Calculated properties

| Formula | Symmetry | Case | Method | Mean lattice thermal conductivity at 300 K by the Boltzmann equation in HSE06 [W/(m K)] | Lattice thermal conductivity in its worst direction at 300 K by the Boltzmann equation in HSE06 [W/(m K)] | Ratio of the best direction's lattice thermal conductivity to the worst's at 300 K by the Boltzmann equation in HSE06 | Mean width of the phonons, as a share of their frequency, at 300 K by the Boltzmann equation in HSE06 [%] | Share of the lattice thermal conductivity that is tunnelling between modes at 300 K by the Boltzmann equation in HSE06 [%] |
|---|---|---|---|---|---|---|---|---|
| monoclinic Cd2In4Sn2AsP7 | #8 | temperature: 300 | Boltzmann equation in the hybrid HSE06 | 25.08 | 24.27 | 1.10 | 0.49 | 0.35 |